First-principles data

Ni3In [P63/mmc] by r2SCAN -> flat-surface solar absorptance 33 %, T_vis (daylight, 10 nm thick film) 25.7 %, plasmonic figure of merit −ε′/ε″ at 555 nm 0.58, optical reflectance for 555 nm light 63 %